First-principles data

A (0 0 1) slab of Ba2 Ga10 Pd1 in #139 (top layer Ga, then 2 Ga and Ga and, on the other side, top layer Ba, then Ga) was studied in r²SCAN, where its surface energy averaged over both terminations equals 0.99 J/m² and its mean surface stress (f_xx + f_yy)/2 (tension positive) equals 0.6 N/m.
Within r²SCAN, the (101) surface of Li4UO5 in I4/m (ending in Li over O and, on the other side, ending in O over Li, O and U) is found to have a surface energy averaged over both terminations of 0.89 J/m² and a mean surface stress (f_xx + f_yy)/2 (tension positive) of -0.2 N/m.
Within r²SCAN, a (0 0 1) slab of Ag3 Ga4 In1 La2 in #115 (top layer Ag, then 2 Ga and, on the other side, top layer La, then Ga) is found to have a surface energy averaged over both terminations of 1.22 J/m² and a mean surface stress (f_xx + f_yy)/2 (tension positive) of 1.2 N/m.